Computed values

r2SCAN meta-GGA gives the Pd2Al3 phase a relative formation volume of 2.44 %, a formation energy of -390.5 kJ/mol and a reaction energy for formation from competing phases of -20.5 kJ/mol.

r2SCAN meta-GGA predicts that Ni2Al3 in which Zn and Sb respectively replace 2 of 8 Ni and 6 of 12 Al atoms (remark: it fails the test of stability) has a relative formation volume of -6.61 %, a formation energy of -0.228 eV/atom and a reaction energy for formation from competing phases of 0.20 eV/atom.

r2SCAN meta-GGA gives the Co2Al5 phase a relative formation volume of -6.42 %, a formation energy of -281.61 kJ/mol, a reaction energy for formation from competing phases of -30.73 kJ/mol, a tensile modulus of 231.600 GPa, a volume modulus of elasticity of 138.5 GPa and a G of 94.8 GPa.

r2SCAN meta-GGA gives Au4Al in which Pt and Sn respectively replace 3 of 16 Au and 1 of 4 Al atoms (remark: it fails the test of stability) a relative formation volume of -2.60 %, a formation energy of -0.267 eV/atom and a reaction energy for formation from competing phases of 0.085 eV/atom.

r2SCAN meta-GGA gives Cu3Sn in which Au and In respectively replace 3 of 30 Cu and 2 of 10 Sn atoms a relative formation volume of -8.52 %, a formation energy of -0.0139 eV/atom and a reaction energy for formation from competing phases of 0.046 eV/atom.

r2SCAN meta-GGA predicts that Cu-substituted Pd5Bi2 (8 of 20 Pd sites) (remark: it fails the test of stability) has a relative formation volume of -12.79 %, a formation energy of -0.1212 eV/atom and a reaction energy for formation from competing phases of 0.1040 eV/atom.

r2SCAN meta-GGA predicts that AgIn in which Au and Zn respectively replace 2 of 10 Ag and 2 of 10 In atoms (remark: it fails the test of stability) has a relative formation volume of -0.555 %, a formation energy of -0.0530 eV/atom and a reaction energy for formation from competing phases of 0.076 eV/atom.

r2SCAN meta-GGA gives CuSn with Co on 2 of 10 Cu sites a relative formation volume of -6.57 %, a formation energy of -0.0328 eV/atom and a reaction energy for formation from competing phases of 0.011 eV/atom.

r2SCAN meta-GGA gives Au-substituted Cu10Sn3 (6 of 20 Cu sites) a relative formation volume of -6.38 %, a formation energy of -0.0199 eV/atom and a reaction energy for formation from competing phases of 0.069 eV/atom.

r2SCAN meta-GGA gives Au3In in which Ni and Al respectively replace 2 of 18 Au and 3 of 6 In atoms (remark: it fails the test of stability) a relative formation volume of -3.59 %, a formation energy of -0.178 eV/atom and a reaction energy for formation from competing phases of 0.050 eV/atom.

r2SCAN meta-GGA gives the Ni13In9 phase a relative formation volume of -14.57 %, a formation energy of -268.0 kJ/mol and a reaction energy for formation from competing phases of 118.4 kJ/mol.

r2SCAN meta-GGA predicts that Au3In with Ag on 7 of 18 Au sites and Bi on 2 of 6 In sites has a relative formation volume of -6.58 %, a formation energy of -0.0857 eV/atom and a reaction energy for formation from competing phases of 0.0089 eV/atom.

r2SCAN meta-GGA predicts that Ag3In with Cu on 7 of 15 Ag sites has a relative formation volume of -7.09 %, a formation energy of 0.0127 eV/atom and a reaction energy for formation from competing phases of 0.054 eV/atom.

r2SCAN meta-GGA gives CuSn with In on 5 of 10 Sn sites a relative formation volume of -3.66 %, a formation energy of -0.0353 eV/atom and a reaction energy for formation from competing phases of 0.0041 eV/atom.

r2SCAN meta-GGA gives the Pt13In9 phase a relative formation volume of -10.6 %, a formation energy of -1122 kJ/mol, a reaction energy for formation from competing phases of 117 kJ/mol, a tensile modulus of 126 GPa, a volume modulus of elasticity of 167 GPa and a G of 46 GPa.

r2SCAN meta-GGA gives Cu11Sb3 with Zn on 3 of 6 Sb sites a relative formation volume of -7.65 %, a formation energy of 0.0142 eV/atom and a reaction energy for formation from competing phases of 0.037 eV/atom.